We ran r²SCAN+rVV10 on a random mixed crystal of CdxZn1−xTe (x = 0.886) (F-43m) and found that its mixing energy per atom (ΔE_mix) is 3.4 meV/atom, its symmetric Margules parameter W is 0.067 eV per shared site, its ρ_calc is 5.77 g/cm^3 and its relative volume deviation from Vegard's law is -0.2 %.
When a random alloy of Mg0.733Tb0.267S (Fm-3m) is calculated with r²SCAN, the mixing energy per atom (ΔE_mix) is 91.5 meV/atom, the symmetric Margules parameter W is 0.936 eV per shared site, the ρ_calc is 4.07 g/cm^3 and the relative volume deviation from Vegard's law is 1.6 %.
We ran r²SCAN on a random mixed crystal of (YxIn1−x)2O3 (x = 0.75) (Ia-3) and found that its mixing energy per atom (ΔE_mix) is 25.5 meV/atom, its symmetric Margules parameter W is 0.340 eV per shared site, its ρ_calc is 5.47 g/cm^3 and its relative volume deviation from Vegard's law is 0.2 %.
When a random alloy of Mg0.75Zn0.25Te (P63mc) is calculated with r²SCAN+rVV10, the mixing energy per atom (ΔE_mix) is 11.5 meV/atom, the symmetric Margules parameter W is 0.123 eV per shared site, the ρ_calc is 4.20 g/cm^3 and the relative volume deviation from Vegard's law is 0.0 %.